Crystal, Space group, System, Functional, Remark, Result
4H-silicon carbide, P63mc, nearest-neighbor O_i–Cl_C pair, HSE06, -, transition level ε(3+/+) measured from the VBM 0.55 eV; transition level ε(3+/+) measured down from the CBM 2.59 eV; transition level ε(+/0) measured from the VBM 2.65 eV; transition level ε(+/0) measured down from the CBM 0.49 eV; transition level ε(0/−) measured from the VBM 3.05 eV; transition level ε(0/−) measured down from the CBM 0.09 eV
alpha-bismuth(III) oxide, P21/c, "V_O center, 4e site (0.28, 0.2, 0.21)", DD-RSH-CAM, further charges may be stable, transition level ε(2+/0) measured from the VBM 2.61 eV; transition level ε(2+/0) measured down from the CBM 1.28 eV; transition level ε(0/2−) measured from the VBM 3.13 eV; transition level ε(0/2−) measured down from the CBM 0.76 eV
chalcopyrite In0.5Ga0.5P, -, Mn_Ga center, r2SCAN with HSE06 band edges, further charges may be stable, transition level ε(0/−) measured from the VBM 0.68 eV; transition level ε(0/−) measured down from the CBM 1.29 eV
cadmium germanium nitride, Pna21, H_i center, DD-RSH-CAM, -, transition level ε(+/0) measured from the VBM 2.51 eV; transition level ε(+/0) measured down from the CBM 0.02 eV
La2Zn2O5, Pnma, interstitial O, HSE06, further charges may be stable, transition level ε(0/2−) measured from the VBM 0.35 eV; transition level ε(0/2−) measured down from the CBM 3.05 eV
2H-WS2, P63/mmc, vacancy of W next to interstitial H, HSE06, -, transition level ε(0/−) measured from the VBM 0.34 eV; transition level ε(0/−) measured down from the CBM 1.17 eV; transition level ε(−/2−) measured from the VBM 0.88 eV; transition level ε(−/2−) measured down from the CBM 0.63 eV
BaCuScS3, Cmcm, Sc_Cu center, HSE06, further charges may be stable, transition level ε(2+/+) measured from the VBM 1.64 eV; transition level ε(2+/+) measured down from the CBM 0.13 eV; transition level ε(+/0) measured from the VBM 1.74 eV; transition level ε(+/0) measured down from the CBM 0.03 eV
zinc-blende CdTe, F-43m, Er on Cd's site, r2SCAN+rVV10 with HSE06 band edges, further charges may be stable; 4f levels left out, transition level ε(+/0) measured from the VBM 1.56 eV; transition level ε(+/0) measured down from the CBM 0.01 eV
STO, Imma, La_Sr center, HSE06, "By its imaginary polar vibration the perfect crystal would distort at 0 K, and these numbers are for the undistorted form", transition level ε(+/0) measured from the VBM 3.38 eV; transition level ε(+/0) measured down from the CBM 0.00 eV
BaSrZn2O2Se2, P3m1, La_Ba center, DD-RSH-CAM, -, transition level ε(+/0) measured from the VBM 3.99 eV; transition level ε(+/0) measured down from the CBM 0.03 eV
MgZnSe2, Pmn21, "Zn on Se's site, site 2a at 0 0.43 0.13", DD-RSH-CAM, -, transition level ε(2+/+) measured from the VBM 2.05 eV; transition level ε(2+/+) measured down from the CBM 1.77 eV; transition level ε(+/0) measured from the VBM 2.57 eV; transition level ε(+/0) measured down from the CBM 1.24 eV; transition level ε(0/−) measured from the VBM 3.08 eV; transition level ε(0/−) measured down from the CBM 0.73 eV
a-GaO (atomic ratio Ga:O = 40:60), -, "W_Ga center, avg. over sites", HSE06, this method failed its lab check; a learned potential made the glass; often metastable, transition level ε(+/0) measured from the VBM 3.93 eV; transition level ε(+/0) measured down from the CBM -0.18 eV; transition level ε(0/−) measured from the VBM 4.40 eV; transition level ε(0/−) measured down from the CBM -0.65 eV; transition level ε(2+/0) measured from the VBM 3.65 eV; transition level ε(2+/0) measured down from the CBM 0.09 eV
InGaZnO4, P2/m, "W on In's site next to interstitial H, an ordered alloy", r²SCAN, W_In–H_i(+4) may not be converged, transition level ε(4+/3+) measured from the VBM 0.98 eV
hafnium disulfide, R-3m, "V_S center, 6c site (0, 0, 0.21)", r2SCAN+rVV10 with HSE06 band edges, further charges may be stable, transition level ε(2+/+) measured from the VBM 1.46 eV; transition level ε(2+/+) measured down from the CBM 0.36 eV
MgSi2B12, Pnma, "P_Si center, 4c site (0.42, 0.25, 0.1)", r2SCAN with HSE06 band edges, -, transition level ε(+/0) measured from the VBM 2.55 eV; transition level ε(+/0) measured down from the CBM 0.09 eV
Cu2BeSnS4, I-42m, Al_Be center, DD-RSH-CAM, further charges may be stable, transition level ε(+/0) measured from the VBM 1.51 eV; transition level ε(+/0) measured down from the CBM 0.03 eV
ordered Mg0.25Cd0.75Se, P-43m, Al_Mg center, HSE06, -, transition level ε(+/0) measured from the VBM 2.01 eV; transition level ε(+/0) measured down from the CBM 0.03 eV
CaMg(AsO4)F, C2/c, V_As center, r2SCAN with HSE06 band edges, -, transition level ε(0/−) measured from the VBM 3.59 eV; transition level ε(0/−) measured down from the CBM 2.72 eV; transition level ε(−/2−) measured from the VBM 4.04 eV; transition level ε(−/2−) measured down from the CBM 2.27 eV; transition level ε(2−/3−) measured from the VBM 4.29 eV; transition level ε(2−/3−) measured down from the CBM 2.03 eV
CuZn2GaS4, I-42m, N_S center, HSE06, further charges may be stable, transition level ε(0/−) measured from the VBM 0.54 eV; transition level ε(0/−) measured down from the CBM 2.09 eV
Ba3ThSe5S2, Imm2, P_S center, r2SCAN+rVV10 with HSE06 band edges, -, transition level ε(3+/+) measured from the VBM 0.35 eV; transition level ε(3+/+) measured down from the CBM 2.14 eV; transition level ε(+/0) measured from the VBM 0.65 eV; transition level ε(+/0) measured down from the CBM 1.83 eV; transition level ε(0/−) measured from the VBM 1.17 eV; transition level ε(0/−) measured down from the CBM 1.32 eV
rutile SnO2, P42/mnm, Al on Sn's site, PBE0, -, transition level ε(+/0) measured from the VBM 0.67 eV; transition level ε(0/−) measured from the VBM 1.14 eV
monoclinic hafnia, -, nearest-neighbor Lu_Hf–F_O pair, PBE0, at or just beyond a band edge in HSE06, transition level ε(−/2−) measured from the VBM 6.20 eV; transition level ε(−/2−) measured down from the CBM 0.25 eV
YNiSb, F-43m, Ge_Sb center, r2SCAN with HSE06 band edges, -, transition level ε(0/−) measured from the VBM 0.02 eV; transition level ε(0/−) measured down from the CBM 0.42 eV
KAgHfTe2Se, P21/m, N_Se center, HSE06, -, transition level ε(0/−) measured from the VBM 0.03 eV; transition level ε(0/−) measured down from the CBM 0.59 eV